First-principles data

Within DFT (r2SCAN), the 237Np nuclear gamma resonance (NGR) spectrum of Na$_2$Np$_2$O$_7$ [C2/m] is found to have an average isomer shift relative to NpAl$_2$ of -54 mm/s. Within DFT (PBEsol), Ta$_3$Mo$_3$Sb$_2$ [R32] is found to have a lowest zone-centre optic mode frequency (negative when imaginary) of 100.5 cm⁻¹, a basal-plane resistivity due to electron-phonon scattering at 300 K of 28.44 μΩ-cm, a 300 K lattice-scattering resistivity along c of 27.50 μΩ-cm, a λ$_{ep}$ of 0.457 and an electronic mean free path at T = 300 K of 4.861 nm. Ca$_2$Au$_5$Al$_2$ [P4/mmm] was studied in DFT (LDA), where its V/N equals 19.1 Å³/atom. MgSc$_2$S$_3$ [P$\bar{3}$m1] was studied in DFT (r2SCAN) (remark: metallic, and in good metals electrons carry most of the heat), where its bulk-to-shear modulus ratio equals 1.78, its longitudinal speed of sound equals 7.12 km s⁻¹, its transverse elastic wave velocity v$_t$ equals 4.03 km s⁻¹, its Debye sound velocity v$_D$ equals 4.49 km s⁻¹, its θ$_D$ equals 512 K and its κ$_{ph}$,min equals 1.2 W m-1 K-1. A self-trapped hole (STH) in rock-salt ScN [Fm$\bar{3}$m] was studied in DFT (r2SCAN) (remark: no self-trapped carrier was found), where its self-trapping energy equals 0.00 eV. Within r2SCAN+rVV10, BaPd4Bi12 [Im-3] (remark: metallic, and in good metals electrons carry most of the heat) is found to have a bulk-to-shear modulus ratio of 3.69, a longitudinal speed of sound of 3.00 km s⁻¹, a transverse elastic wave velocity v$_t$ of 1.34 km s⁻¹, a Debye sound velocity v$_D$ of 1.51 km s⁻¹, a θ$_D$ of 147 K and a κ$_{ph}$,min of 0.34 W m-1 K-1. Within r2SCAN+rVV10, ScPt(110) (Pm$\bar{3}$m)/TbHg(110) (Pm$\bar{3}$m) is found to have an ideal work of separation of 2.17 J/m², a shortest distance across the interface of 2.96 Å and a ΔΦ (ScPt relative to TbHg) of 0.00 eV. Within DFT (r2SCAN), Ni$_{10}$Ga$_6$B [P$\bar{3}$1m] is found to have an average QTAIM charge of Ni of -0.15 e, an average QTAIM charge of Ga of 0.28 e and an average QTAIM charge of B of -0.21 e. InGaP$_2$(112) (P$\bar{4}$m2) [zincblende (110)]/MgAl$_2$O$_4$(110) (Fd$\bar{3}$m) was studied in r2SCAN+rVV10, where its ideal work of separation equals 1.19 J/m², its shortest distance across the interface equals 1.93 Å and its interface dipole equals 1.07 eV. Within r2SCAN+U, Mn$_2$TiTcO$_6$ [Pc] is found to have a ΔE$_f$ of -2.33 eV/atom. Within PET-OMAD-S (machine-learned potential), NbTiWSi$_6$ [P2] is found to have a ΔE$_f$ of -0.58 eV/atom. Within DFT (r2SCAN), KScH$_2$As$_2$O$_8$ [C2/c] (300 K) is found to have a lattice thermal conductivity along the a axis of 0.98 W m-1 K-1, a b-axis lattice thermal conductivity of 1.3 W m-1 K-1 and a κ$_{lat}$ (c axis) of 1.6 W m-1 K-1. Within DFT (PBEsol), CaY$_2$AlO [P4/mmm] is found to have an ab-plane ρ × λ of 19.80 10⁻¹⁶ Ω m², a ρ × λ parallel to the c axis of 33.94 10⁻¹⁶ Ω m², a ν$_H$ of 0.209, a longitudinal acoustic velocity (polycrystalline average) of 6.104 km s⁻¹, a S-wave velocity of the polycrystalline material of 3.704 km s⁻¹ and an elastic-constant Debye temperature T$_D$ of 443.9 K. Within r2SCAN shifted to the HSE06 gap, Cu2OF2 [Fddd] is found to have a long-wavelength refractive index of 1.69, a high-frequency dielectric constant of 2.87, a refractive index n (λ = 589 nm) of 1.74, a long-wavelength Δn of 0.162, a Δn(589 nm) of 0.184 and an Abbe's number of 20. TaB$_2$(10$\bar{1}$2) (P6/mmm)/KZnF$_3$(100) (Pm$\bar{3}$m) was studied in r2SCAN+rVV10 with HSE06 band edges (remark: this method failed a lab check: a barrier's change between two metals on one substrate), where its electron injection barrier equals 2.89 eV and its hole injection barrier equals 3.49 eV. Within DFT (PBEsol), the (001) NpN surface [Fm$\bar{3}$m] (9.6 Å thick) is found to have a net magnetic moment μ of 1.56 μB/atom.